Q: What does r²SCAN give for Mg$_{2}$ZnSe$_{2}$S in Cmc2$_{1}$ (calculated at 300 K)?
A: The cubic forces at classical thermal displacements percent of harmonic is 21, the four phonon percent of heat carrying phonons scattering is 11 and the tunnelling percent of conductivity is 1.

Q: What does r²SCAN+U give for HfV$_{2}$O$_{6}$ in C2/m (calculated at 600 K)?
A: The cubic forces at classical thermal displacements percent of harmonic is 21, the four phonon percent of heat carrying phonons scattering is 17 and the tunnelling percent of conductivity is 15.

Q: What does r²SCAN+rVV10 give for disodium hexahydroxoplatinate (Na$_{2}$Pt(OH)$_{6}$) in P$\bar{3}$ (calculated at 300 K)?
A: The cubic forces at classical thermal displacements percent of harmonic is 19.

Task: estimate the r²SCAN result for LaAl(PO$_{4}$)$_{2}$ in P$\bar{3}$ (calculated at 600 K).
Answer: cubic forces at classical thermal displacements percent of harmonic 18, four phonon percent of heat carrying phonons scattering 27 and tunnelling percent of conductivity 41

Task: estimate the r²SCAN result for gadolinium orthoniobate (GdNbO$_{4}$) in P2/c (calculated at 300 K).
Answer: cubic forces at classical thermal displacements percent of harmonic 14, four phonon percent of heat carrying phonons scattering 4 and tunnelling percent of conductivity 5

Q: What does r²SCAN+rVV10 give for SrCaZnSbP in Cmc21 (at 300 K)?
A: The cubic forces at classical thermal displacements percent of harmonic is 19, the four phonon percent of heat carrying phonons scattering is 9 and the tunnelling percent of conductivity is 6.

Q: What does r²SCAN+rVV10 give for CuZn$_{2}$GaTe$_{4}$ in I$\bar{4}$2m (calculated at 600 K)?
A: The cubic forces at classical thermal displacements percent of harmonic is 29, the four phonon percent of heat carrying phonons scattering is 27 and the tunnelling percent of conductivity is 3.

Task: estimate the r²SCAN result for AuIrS$_{2}$ in R$\bar{3}$m (calculated at 600 K).
Answer: cubic forces at classical thermal displacements percent of harmonic 18, four phonon percent of heat carrying phonons scattering 22 and tunnelling percent of conductivity 0.00

Q: What does r²SCAN+U give for PbFe2(AsO4)2(OH)2 in C2/m (at 300 K)?
A: The cubic forces at classical thermal displacements percent of harmonic is 17.

Q: What does r²SCAN give for B2AsP in P-4m2 (at 600 K)?
A: The cubic forces at classical thermal displacements percent of harmonic is 15, the four phonon percent of heat carrying phonons scattering is 12 and the tunnelling percent of conductivity is 0.00.

Task: estimate the r²SCAN result for sodium aluminum molybdate (NaAlMo$_{2}$O$_{8}$) in C2/c (calculated at 300 K).
Answer: cubic forces at classical thermal displacements percent of harmonic 14, four phonon percent of heat carrying phonons scattering 24 and tunnelling percent of conductivity 30

Task: estimate the r²SCAN result for lithium metagermanate (Li$_{2}$GeO$_{3}$) in Cmc2$_{1}$ (calculated at 600 K).
Answer: cubic forces at classical thermal displacements percent of harmonic 25, four phonon percent of heat carrying phonons scattering 12 and tunnelling percent of conductivity 10

Q: What does r²SCAN give for barium digermanide (BaGe$_{2}$) in Pnma (calculated at 300 K)?
A: The cubic forces at classical thermal displacements percent of harmonic is 20, the four phonon percent of heat carrying phonons scattering is 11 and the tunnelling percent of conductivity is 10.

Q: What does r²SCAN give for BaSn3O4 in P-62c (at 300 K)?
A: The cubic forces at classical thermal displacements percent of harmonic is 18, the four phonon percent of heat carrying phonons scattering is 6 and the tunnelling percent of conductivity is 5.

Task: estimate the r²SCAN+U result for FeIn2AlO6 in R3 (at 300 K).
Answer: cubic forces at classical thermal displacements percent of harmonic 14, four phonon percent of heat carrying phonons scattering 4 and tunnelling percent of conductivity 3

Task: estimate the r²SCAN+rVV10 result for La$_{3}$Au$_{3}$Sb$_{4}$ in I$\bar{4}$3d (calculated at 600 K).
Answer: cubic forces at classical thermal displacements percent of harmonic 27 and tunnelling percent of conductivity 17

Task: estimate the r²SCAN result for monoclinic Sr$_{2}$CaWO$_{6}$ (calculated at 300 K).
Answer: cubic forces at classical thermal displacements percent of harmonic 16, four phonon percent of heat carrying phonons scattering 12 and tunnelling percent of conductivity 15

Task: estimate the r²SCAN+rVV10 result for Sr2ZnSbP in Cmc21 (at 600 K).
Answer: cubic forces at classical thermal displacements percent of harmonic 27, four phonon percent of heat carrying phonons scattering 14 and tunnelling percent of conductivity 12

Q: What does r²SCAN give for ordered Sn$_{0.75}$Ge$_{0.25}$ in P$\bar{4}$m2 (calculated at 600 K)?
A: The cubic forces at classical thermal displacements percent of harmonic is 23, the four phonon percent of heat carrying phonons scattering is 25 and the tunnelling percent of conductivity is 1.

Task: estimate the r²SCAN result for BaGe$_{2}$F$_{6}$ in C2/c (calculated at 300 K).
Answer: cubic forces at classical thermal displacements percent of harmonic 21, four phonon percent of heat carrying phonons scattering 20 and tunnelling percent of conductivity 37

Task: estimate the r²SCAN result for CaSnV2O8 in C2/m (at 300 K).
Answer: cubic forces at classical thermal displacements percent of harmonic 15, four phonon percent of heat carrying phonons scattering 9 and tunnelling percent of conductivity 6

Q: What does r²SCAN give for Na$_{3}$BiMg$_{2}$O$_{6}$ in C2/m (calculated at 300 K)?
A: The cubic forces at classical thermal displacements percent of harmonic is 16, the four phonon percent of heat carrying phonons scattering is 6 and the tunnelling percent of conductivity is 5.

Task: estimate the r²SCAN result for Na$_{3}$La$_{9}$O$_{3}$(BO$_{3}$)$_{8}$ in P$\bar{6}$2m (calculated at 600 K).
Answer: cubic forces at classical thermal displacements percent of harmonic 19, four phonon percent of heat carrying phonons scattering 11 and tunnelling percent of conductivity 46

Task: estimate the r²SCAN result for Ruddlesden-Popper dibarium stannate (calculated at 300 K).
Answer: cubic forces at classical thermal displacements percent of harmonic 16, four phonon percent of heat carrying phonons scattering 8 and tunnelling percent of conductivity 4